CeIr2GaSi [P4/nmm]
functional: DFT (PBE)
energy gain of the FM state over the most stable alternative spin configuration: -1 meV per magnetic atom

rhombohedral Fe2CrVO6 [R3, no. 146]
functional: r2SCAN meta-GGA
energy gain of the FM state over the most stable alternative spin configuration: -214 meV per magnetic atom

LiMn2Se2S [Cmc21]
functional: r2SCAN meta-GGA
energy gain of the FM state over the most stable alternative spin configuration: 9 meV per magnetic atom

monoclinic Li3FeN2 (lithium nitridoferrate(III)) [Cm, no. 8]
functional: r2SCAN meta-GGA
energy gain of the FM state over the most stable alternative spin configuration: -582 meV per magnetic atom

BaFe2N2 [I4/mmm]
functional: r2SCAN meta-GGA
energy gain of the FM state over the most stable alternative spin configuration: -390 meV per magnetic atom

Li3Ni2RuO6 [C2]
functional: r2SCAN+U
energy gain of the FM state over the most stable alternative spin configuration: -36 meV per magnetic atom

Fe2OCl2 [Fddd]
functional: r2SCAN+U
energy gain of the FM state over the most stable alternative spin configuration: -50 meV per magnetic atom

tetragonal LaVGe [I4/mmm, no. 139]
functional: r2SCAN meta-GGA
energy gain of the FM state over the most stable alternative spin configuration: -83 meV per magnetic atom

orthorhombic CoF3 (cobalt(III) fluoride) [Pnma, no. 62]
functional: r2SCAN+U
energy gain of the FM state over the most stable alternative spin configuration: -138.5 meV per magnetic atom

cubic Fe3Sb [Pm-3m, no. 221]
functional: r2SCAN meta-GGA
energy gain of the FM state over the most stable alternative spin configuration: 123 meV per magnetic atom

Ag2FeGaTe4 [P-4m2]
functional: r2SCAN+rVV10
energy gain of the FM state over the most stable alternative spin configuration: -315 meV per magnetic atom

trigonal Mn2VF6 [P-31m, no. 162]
functional: r2SCAN meta-GGA
energy gain of the FM state over the most stable alternative spin configuration: -17 meV per magnetic atom

KNiF4 [Cmcm]
functional: r2SCAN+U
energy gain of the FM state over the most stable alternative spin configuration: -43 meV per magnetic atom

UOs2Be2 [I4/mmm]
functional: r2SCAN meta-GGA
energy gain of the FM state over the most stable alternative spin configuration: 17.1 meV per magnetic atom

orthorhombic CaNiV2O5 [C2221, no. 20]
functional: r2SCAN+U
energy gain of the FM state over the most stable alternative spin configuration: -4 meV per magnetic atom

cubic Mn3Ni4Al [Im-3m, no. 229]
functional: r2SCAN meta-GGA
energy gain of the FM state over the most stable alternative spin configuration: 64 meV per magnetic atom